{"compound": "Fe2 O7 P2", "space_group": "C2/m, No. 12", "method": "LDA+U", "remark": "other calculations of this phase find no net moment", "M_tot per f.u. [Bohr magnetons]": 8.00}
{"compound": "cesium magnesium telluride Cs2MgTe2", "space_group": "Ibam, No. 72", "method": "r2SCAN+rVV10", "M_tot per f.u. [Bohr magnetons]": 0.00}
{"compound": "TbBiTe", "space_group": "P4/nmm", "method": "r2SCAN+rVV10", "remark": "4f moments left out", "M_tot per f.u. [Bohr magnetons]": 0.00}
{"compound": "Al1 O3 Sb1", "space_group": "R3m, No. 160", "method": "DFT-LDA", "M_tot per f.u. [Bohr magnetons]": 0.00}
{"compound": "SnI4", "space_group": "P-43m", "method": "rev-vdW-DF2", "M_tot per f.u. [Bohr magnetons]": 0.00}
{"compound": "Nb1 O4 Se1", "space_group": "P-1, No. 2", "method": "r2SCAN+rVV10", "M_tot per f.u. [Bohr magnetons]": 0.00}
{"compound": "praseodymium silver selenide PrAg3Se3", "space_group": "P-31m, No. 162", "method": "r2SCAN+rVV10", "remark": "4f moments left out", "M_tot per f.u. [Bohr magnetons]": 0.00}
{"compound": "ReMnRu intermetallic", "space_group": "Amm2, No. 38", "method": "r2SCAN meta-GGA", "M_tot per f.u. [Bohr magnetons]": 0.00}
{"compound": "rhombohedral BiAlO3", "space_group": "R3c", "method": "HSE06 hybrid DFT", "M_tot per f.u. [Bohr magnetons]": 0.00}
{"compound": "yttrium copper iodide YCuI4", "space_group": "P4/nbm, No. 125", "method": "r2SCAN+D4", "M_tot per f.u. [Bohr magnetons]": 0.00}
{"compound": "Ca2O", "space_group": "P42/mnm", "method": "r2SCAN meta-GGA", "M_tot per f.u. [Bohr magnetons]": 0.00}
{"compound": "Li3CuMgBeAl4Se2S8", "space_group": "P1", "method": "r2SCAN meta-GGA", "M_tot per f.u. [Bohr magnetons]": 0.00}
{"compound": "titanium molybdenum selenide Ti4MoSe8", "space_group": "C2/m, No. 12", "method": "r2SCAN meta-GGA", "remark": "another spin order may be lower", "M_tot per f.u. [Bohr magnetons]": 1.83}
{"compound": "ZrAuAl", "space_group": "F-43m", "method": "r2SCAN meta-GGA", "M_tot per f.u. [Bohr magnetons]": 0.00}
{"compound": "NiRhF5", "space_group": "Cmcm", "method": "r2SCAN meta-GGA", "M_tot per f.u. [Bohr magnetons]": 0.00}
{"compound": "manganese carbide Mn3C", "space_group": "Cmcm, No. 63", "method": "r2SCAN meta-GGA", "M_tot per f.u. [Bohr magnetons]": 2.27}